First-principles data

compound  symmetry  theory  result
orthorhombic LiBH4  -  vdW-DF-cx  conventional cell volume 207.1 Å³; number of atoms in the cell 24
chalcopyrite AgGaSe2  I-42d  r²SCAN  conventional cell volume 398.0 Å³; number of atoms in the cell 16
PdCo  P-6m2  GGA-PBEsol  conventional cell volume 25.47 Å³; number of atoms in the cell 2
AuAg5Pd6  C2/m  r²SCAN  conventional cell volume (Z = 2) 383.8 Å³
Pb2ZnBeAs4  I-42m  PBEsol+D3  conventional cell volume (16 atoms) 383.6 Å³
AlAgSe2  P3m1  HSE06  conventional cell volume 85.88 Å³; number of atoms in the cell 4
Mo7Sm7O30  P-1  r2SCAN+U  conventional cell volume 545.2 Å³; number of formula units Z 1
Hf3SnC4  P-43m  GGA-PBE  conventional cell volume (Z = 1) 130.2 Å³
GaSiO3  P-31m  MACE-MPA-0 (machine-learned potential)  conventional cell volume (Z = 2) 117.9 Å³
AuYOS  P2221  r²SCAN  conventional cell volume 339.0 Å³; number of formula units Z 4
SiB2P4  I-4  r2SCAN+rVV10  conventional cell volume (Z = 4) 424.2 Å³; volume per atom 15.15 Å³
Ti2Bi2O7  Cc  r2SCANh  conventional cell volume (88 atoms) 1139 Å³
Al2Ga6P5Sb3  R3m  GGA-PBEsol  conventional cell volume (hexagonal axes) 1117 Å³; number of atoms in the cell 48
trigonal GeSb4Te7  -  HSE06+D3  conventional cell volume (12 atoms) 352.6 Å³; volume per atom 29.38 Å³
Co2TiHfB6  C2/m  GGA-PBEsol  conventional cell volume 341.2 Å³; number of formula units Z 4
CuPt-ordered Ga0.5Al0.5As  -  r2SCAN+rVV10  conventional cell volume (hexagonal axes, 12 atoms) 271.6 Å³